crystal	symmetry	system	theory	result
Ba₂Mg(BO₃)₂	R3̄m	O vacancy defect	r2SCAN with HSE06 band edges	emission bandwidth at 300 K for electron capture by a center of charge +1 0.78 eV
Ca₂(O₂)F₂	C2/m	-	r2SCAN + spin-orbit coupling	spin-splitting energy ΔE (VB) 0.00 meV; valence-band spin-splitting constant 0.00 eV Å; spin splitting Δ_CB 0.00 meV; spin-splitting parameter α of the conduction band 0.00 eV Å